Compound & Symmetry & Functional & Total magnetic moment [μB per formula unit] \\
\hline
Co2AlSi & Fm-3m, no. 225 & DFT (r2SCAN) & 1.23 \\
Sc3RuCo2Sn3 & P-62m & vdW-DF2 & 0.40 \\
potassium pentafluorotellurate (KTeF5) & Pbcm, no. 57 & r2SCAN+rVV10 & 0.00 \\
BaAs & P-62m, no. 189 & r2SCAN+rVV10 & 0.00 \\